Calculated properties

crystal	space group	system	method	remark	result
BiY6As2S3	No. 2	neutral S monovacancy (site 1 of 2), supercell of 36 atoms	GGA-PBEsol	-	mean density of states in a window of roughly ±0.4 eV centred on E_F 0.346 states/eV per atom
Sc2MoGa5	I4mm	neutral Sc vacancy, 32-atom cell	GGA-PBEsol	-	mean density of states in a window of roughly ±0.4 eV centred on E_F 0.415 states/eV per atom
D019 WCo3	P63/mmc	Ga substituting for Co, 8.33% Ga	r²SCAN	doubtful: the cell isn't fully relaxed	mean density of states in a window of roughly ±0.4 eV centred on E_F 0.676 states/eV per atom; spin polarisation of the electronic states near the Fermi level 9.25 %; net μ_spin per cell 4.765 μB; maximum local spin moment 1.078 μB
NiTiGe	No. 189	-	r²SCAN+rVV10	-	mean density of states in a window of roughly ±0.4 eV centred on E_F 0.631 states/eV per atom
SrAuSi	P63/mmc	-	LDA	doubtful	mean density of states in a window of roughly ±0.4 eV centred on E_F 0.597 states/eV per atom
Pt3O8	R-3	-	GGA-PBEsol	-	mean density of states in a window of roughly ±0.4 eV centred on E_F 0.637 states/eV per atom
Ag3Zr6TiHf2	No. 65	ε_biax = -1.5% in the (001) plane	WC	-	mean density of states in a window of roughly ±0.4 eV centred on E_F 0.884 states/eV per atom
CoMnSb	No. 225	Bi substituting for Sb (site 1 of 2), site fraction 1/8	GGA-PBEsol	-	mean density of states in a window of roughly ±0.4 eV centred on E_F 0.476 states/eV per atom; spin polarisation of the electronic states near the Fermi level 16.06 %; net μ_spin per cell 29.99 μB; maximum local spin moment 3.535 μB
Zn3Al	P-1	-	HSE06	-	mean density of states in a window of roughly ±0.4 eV centred on E_F 0.256 states/eV per atom
Fe8Al2Si	C2/m	-	HISS	-	mean density of states in a window of roughly ±0.4 eV centred on E_F 0.264 states/eV per atom; spin polarisation of the electronic states near the Fermi level -17.98 %; maximum local spin moment 2.932 μB
Ti4AgC3	P63/mmc	Cu substituting for Ag, 16.7% Cu	GGA-PBEsol	-	mean density of states in a window of roughly ±0.4 eV centred on E_F 0.466 states/eV per atom
Al4Ir2Fe	No. 131	-	GGA-PBEsol	-	mean density of states in a window of roughly ±0.4 eV centred on E_F 0.358 states/eV per atom; energy relative to the ordered I4/mmm structure -10.98 meV atom⁻¹
PtNi2Co2Fe	No. 38	Amm2 ordered phase, 57% dissimilar pairs	GGA-PBEsol	-	mean density of states in a window of roughly ±0.4 eV centred on E_F 1.057 states/eV per atom; spin polarisation of the electronic states near the Fermi level -45.29 %; maximum local spin moment 2.679 μB; energy relative to the ordered Cm structure -1.023 meV atom⁻¹
BiBaO3	No. 2	Ge substituting for Bi (site 2 of 2), site fraction 1/6	LDA	-	mean density of states in a window of roughly ±0.4 eV centred on E_F 0.114 states/eV per atom
Hf5N4	No. 166	Ta substituting for Hf (site 1 of 3), site fraction 1/20	GGA-PBEsol	doubtful: the average over energy may be far from the value at the Fermi level itself, and can even change the other way	mean density of states in a window of roughly ±0.4 eV centred on E_F 0.431 states/eV per atom
In4AuAgCa6	No. 139	-	r²SCAN	-	mean density of states in a window of roughly ±0.4 eV centred on E_F 0.493 states/eV per atom
IrRuLaAsSi	No. 99	superlattice with 1/1 periodicity	vdW-DF3-opt1	-	mean density of states in a window of roughly ±0.4 eV centred on E_F 0.495 states/eV per atom
PtIr3Zr2Si4	No. 21	-	LDA	-	mean density of states in a window of roughly ±0.4 eV centred on E_F 0.393 states/eV per atom
full-Heusler GaFeCo2	-	-	GGA-PBEsol	-	mean density of states in a window of roughly ±0.4 eV centred on E_F 0.510 states/eV per atom; spin polarisation of the electronic states near the Fermi level -14.19 %; maximum local spin moment 2.721 μB; magneto-crystalline anisotropy energy per atom (positive values indicate an easy axis) 0.000 meV atom⁻¹; MAE per unit volume (positive for easy-axis anisotropy) 0.000 MJ/m³; μ_orb of the most magnetic element 0.051 μB
Zn3In2Ge3N8	Cmm2	neutral N vacancy (next to 3 Ge and 1 In), 32-atom cell	HSEsol	-	mean density of states in a window of roughly ±0.4 eV centred on E_F 0.077 states/eV per atom
Au4La	No. 139	-	vdW-DF	-	mean density of states in a window of roughly ±0.4 eV centred on E_F 0.344 states/eV per atom
Fe2CoPt3Ni2	Pmmm	neutral Pt vacancy (next to 4 Fe, 4 Ni and 4 Pt), 32-atom cell	GGA-PBEsol	-	mean density of states in a window of roughly ±0.4 eV centred on E_F 0.834 states/eV per atom; spin polarisation of the electronic states near the Fermi level -37.39 %; net μ_spin per cell 40.55 μB; maximum local spin moment 3.069 μB
GaNi2Cu2Zr	No. 44	-	GGA-PBEsol	-	mean density of states in a window of roughly ±0.4 eV centred on E_F 0.582 states/eV per atom; G_H 62.44 GPa; E_VRH 167.0 GPa; maximum zone-centre vibrational frequency of the computational cell 374.8 cm-1; VRH Poisson's ratio 0.337; polycrystalline longitudinal sound velocity 5.428 km/s
Rh2Pt7	P-31m	Co substituting for Pt (next to 6 Pt and 6 Rh), 1 in 21	GGA-PBEsol	doubtful	mean density of states in a window of roughly ±0.4 eV centred on E_F 1.506 states/eV per atom; net μ_spin per cell 5.427 μB